Computed values

ZnCd5Te6 (R3, #146) | Stillinger-Weber (force field) | unit cell volume (hexagonal axes) 1187 Å³ | number of formula units Z 3
Fe3O4 (F-43m) | PET-OMat-S (machine-learned potential) | volume of the unit cell (56 atoms) 629.2 Å³
Al5CuCo (R3m, #160) | PBEsol | cell volume (hexagonal axes) 297.3 Å³ | number of atoms in the cell 21
SrSi (Cmcm, #63) | PET-MAD-S 1.6 (machine-learned potential) | cell volume 222.0 Å³ | number of atoms in the cell 8
ZnPd2Y (Fm-3m, #225) | r²SCAN-L | unit cell volume (Z = 4) 287.4 Å³
ZrHf3N4 (Pmm2, #25) | PBEsol | cell volume 92.07 Å³ | number of atoms in the cell 8 | volume per atom 11.51 Å³
Hg2BeTe3 (Cmc21, #36) | MACE-MPA-0+D3(BJ) (machine-learned potential) | unit cell volume (Z = 4) 723.2 Å³
Ga5BN6 (P3m1, #156) | PET-OMAD-S (machine-learned potential) | unit-cell volume (Z = 1) 125.7 Å³
AlIn2P3 (P3m1, #156) | LDA | volume of the conventional unit cell 138.3 Å³ | number of formula units Z 1 | volume per atom 23.05 Å³
CrWSi2C4 (P3m1, #156) | HSE06 | unit cell volume (Z = 1) 89.79 Å³
GaRh5P (P4/mmm, #123) | PBEsol | unit-cell volume (7 atoms) 96.20 Å³
BaGaHfN3 (Cmcm) | r²SCAN | cell volume V (24 atoms) 365.3 Å³
AlGa2Rh3 (P4/mmm, #123) | r²SCAN | unit cell volume 80.48 Å³ | number of formula units Z 1
MgO | HSE06 | unit-cell volume (Z = 4) 74.02 Å³
FeSi-type OsSi | r²SCAN | unit cell volume (Z = 4) 108.2 Å³
Mg2Ca7Te4Se5 (P-3m1, #164) | r²SCAN | conventional cell volume 494.5 Å³ | number of atoms in the cell 18 | volume per atom 27.47 Å³
Sn2Pb3Se2Te3 (R3m) | LDA | conventional cell volume (hexagonal axes, 30 atoms) 880.9 Å³ | volume per atom 29.36 Å³
HgSO4 (Pmn21, #31) | SCAN | cell volume V 153.5 Å³ | number of atoms in the cell 12
BC8 Sn | r²SCAN | volume of the conventional unit cell (16 atoms) 515.6 Å³
Cu2SiS3 (Imm2, #44) | HSE06 | cell volume (12 atoms) 213.7 Å³ | volume per atom 17.81 Å³
AlMg2 (P21/m, #11) | HSE06 | cell volume (6 atoms) 124.5 Å³
MgHg3Se3Te (Amm2) | HSE06 | unit cell volume 482.6 Å³ | number of formula units Z 2 | volume per atom 30.16 Å³
Ba2CaLaSb3 (P3c1) | r²SCAN+rVV10 | unit cell volume 1528 Å³ | number of formula units Z 6 | volume per atom 36.38 Å³
Li4SrSb2 (R-3m) | rev-vdW-DF2 | cell volume V (hexagonal axes) 491.5 Å³ | number of atoms in the cell 21